Computed values

[PBEsol+DMFT] Ti6Nb2Pd3Pt [I4mm, tetragonal]: largest lasting moment of a d shell in the paramagnet = 0.322 μB, largest instantaneous moment of a d shell = 1.766 μB, mass enhancement of the quasiparticles = 1.213
[PBEsol+DMFT] HfZr2CrN4 [C2, monoclinic], lattice fixed to that of HfZr2TiN4: largest lasting moment of a d shell in the paramagnet = 2.650 μB, largest instantaneous moment of a d shell = 2.982 μB
[PBEsol+DMFT] Ni4ZnO8 [R-3m, rhombohedral], Zn_Ni[0] (site 2 of 2), supercell size: 26 atoms (remark: not the ground state): largest lasting moment of a d shell in the paramagnet = 1.792 μB, largest instantaneous moment of a d shell = 1.852 μB
[PBEsol+DMFT] Mn3Si [P63/mmc], on the lattice of Mn3Ge: largest lasting moment of a d shell in the paramagnet = 1.506 μB, largest instantaneous moment of a d shell = 2.416 μB, mass enhancement of the quasiparticles = 3.405